crystal, space group, method, long-wave birefringence by independent particles, long-wave refractive index by independent particles
AgMgF5, C2/c, "r²SCAN with independent particles and HSE06's gap, at long wavelengths", 0.272, 1.84